| Crystal | Symmetry | Theory | Fermi-level density of states [per eV per atom] |
|---|---|---|---|
| ScGeTe4 | Cmc21 | r2SCAN+rVV10 | 0.29 |
| Nb<sub>2</sub>IrPd | P4/mmm, no. 123 | r2SCAN meta-GGA | 0.76 |
| Mn<sub>5</sub>Co<sub>24</sub> | I-43m, no. 217 | r2SCAN meta-GGA | 0.78 |
| LuCuIn | P-62m | r2SCAN meta-GGA | 0.32 |
| PdZr<sub>3</sub>S<sub>6</sub> | R-3, no. 148 | r2SCAN meta-GGA | 0.12 |
| MnRhGa2 | P4/mmm | r2SCAN meta-GGA | 0.45 |
| SrMgSn | P-62m | r2SCAN meta-GGA | 0.016 |
| Y<sub>4</sub>ScIn<sub>3</sub> | R-3m, no. 166 | r2SCAN meta-GGA | 0.73 |
| CrMn2Co | Fm-3m | r2SCAN meta-GGA | 0.35 |
| NiRh<sub>3</sub>Ir<sub>12</sub> | P4/mmm, no. 123 | r2SCAN meta-GGA | 0.95 |
| Rb<sub>3</sub>Mn<sub>2</sub>Br<sub>8</sub> | R-3m, no. 166 | r2SCAN+U+rVV10 | 0.58 |
| Hf2NiPt5 | Pbam | r2SCAN meta-GGA | 0.062 |
| SrMg3Zn2 | P6/mmm | r2SCAN meta-GGA | 0.44 |
| ErCuP<sub>2</sub> | Pnma, no. 62 | r2SCAN meta-GGA | 0.12 |
| Y<sub>3</sub>CuGa<sub>3</sub>Ge<sub>2</sub> | P-62m, no. 189 | r2SCAN meta-GGA | 0.35 |
| YNb2Fe9 | R-3m | r2SCAN meta-GGA | 0.59 |
| LaCuSn | P63/mmc | r2SCAN meta-GGA | 0.17 |
| Ni<sub>6</sub>GeTe<sub>2</sub> | I4mm, no. 107 | r2SCAN meta-GGA | 0.56 |
| Mg2Ir3Ge | R-3m | r2SCAN meta-GGA | 0.80 |
| Rh<sub>5</sub>AuIn<sub>4</sub> | P4/mmm, no. 123 | r2SCAN meta-GGA | 0.38 |
| BaAg<sub>2</sub>Al | R-3m, no. 166 | r2SCAN meta-GGA | 0.50 |
| WMn<sub>4</sub>Ru | F-43m, no. 216 | r2SCAN meta-GGA | 0.80 |
| LaYIn<sub>4</sub> | Imm2, no. 44 | r2SCAN meta-GGA | 0.55 |
| Y<sub>2</sub>Rh<sub>4</sub>Ge<sub>3</sub>Sb | P-4m2, no. 115 | r2SCAN meta-GGA | 0.40 |
| ScPt<sub>5</sub>Sb | P4/mmm, no. 123 | r2SCAN meta-GGA | 0.12 |
| Ce<sub>2</sub>Ni<sub>3</sub>CuSi<sub>4</sub> | P-4m2, no. 115 | r2SCAN meta-GGA | 0.60 |
| La<sub>6</sub>YTe<sub>8</sub> | Fm-3m, no. 225 | r2SCAN+rVV10 | 0.53 |
| Fe<sub>5</sub>Zn<sub>2</sub>Al | I4/mmm, no. 139 | r2SCAN meta-GGA | 0.42 |
| Mg<sub>2</sub>Rh<sub>2</sub>P | P4/mbm, no. 127 | r2SCAN meta-GGA | 0.40 |
| Ba3Sr2Ca4 | C2/m | r2SCAN meta-GGA | 0.84 |
| Ba<sub>2</sub>ZnGeN | P2<sub>1</sub>/m, no. 11 | r2SCAN+rVV10 | 0.37 |
| Ca<sub>2</sub>Cu<sub>3</sub>Ga<sub>5</sub> | Ibam, no. 72 | r2SCAN meta-GGA | 0.34 |